crystal & space group & theory & result \\
\hline
Ti$_3$MoAl$_2$ & P-3m1 & GGA-PBEsol & cell volume (6 atoms) 93.71 Å³ \\
BiIrWO$_6$ & Pna2$_1$ & r²SCAN & conventional cell volume (Z = 4) 454.0 Å³; volume per atom 12.61 Å³ \\